compound; symmetry; case; method; total magnetic moment per atom [μ_B/atom]
Sc4NbCo5; P4/mmm; -; r2SCAN meta-GGA; 0.00
Bi₂Sb₂Se₃; R3̄m, No. 166; -; optB86b-vdW; 0.00
Sr₂YSnO₆; P2₁/c, No. 14; -; r2SCAN meta-GGA; 0.10
rutile SnO₂; P4₂/mnm, No. 136; -; r²SCAN+rVV10; 0.00
SrO₂; Pnma, No. 62; -; r²SCAN+rVV10; 0.00
CuMnO₂; P1̄, No. 2; under biaxial strain of -1% in the (001) plane; SCAN; 0.00
CuSb₂Xe₄F₂₀; I4̄, No. 82; -; r²SCAN+rVV10; 0.04
Ti3Ga; -; (111) film, about 9 Å thick, with Au for the outermost Ga; DFT-LDA; 0.00